DFT results

At the r²SCAN level, SrMgIn₂Ga₂ (space group P3̄m1) (remark: metallic, and in good metals electrons carry most of the heat) shows a K/μ of 3.69, a longitudinal wave velocity of 3.17 km s⁻¹, a transverse sound velocity of 1.41 km s⁻¹, an average sound velocity of 1.60 km s⁻¹, a Debye temperature of 164 K and a minimal lattice thermal conductivity (k_min) of 0.40 W/m-K.

According to r²SCAN, NbCo₂B₂ (space group Cmc2₁) (remark: metallic, and in good metals electrons carry most of the heat) has a K/μ of 1.86, a longitudinal wave velocity of 7.66 km s⁻¹, a transverse sound velocity of 4.28 km s⁻¹, an average sound velocity of 4.77 km s⁻¹, a Debye temperature of 667 K and a minimal lattice thermal conductivity (k_min) of 2.0 W/m-K.

According to r²SCAN, TaPd₈ (space group I4/mmm) (remark: metallic, and in good metals electrons carry most of the heat) has a K/μ of 2.96, a longitudinal wave velocity of 4.78 km s⁻¹, a transverse sound velocity of 2.31 km s⁻¹, an average sound velocity of 2.59 km s⁻¹, a Debye temperature of 313 K and a minimal lattice thermal conductivity (k_min) of 0.86 W/m-K.

According to r²SCAN, Ba₂CaC₆O₆N₆ (space group R3̄) has a K/μ of 2.38, a longitudinal wave velocity of 5.05 km s⁻¹, a transverse sound velocity of 2.62 km s⁻¹, an average sound velocity of 2.93 km s⁻¹, a Debye temperature of 377 K and a minimal lattice thermal conductivity (k_min) of 1.1 W/m-K.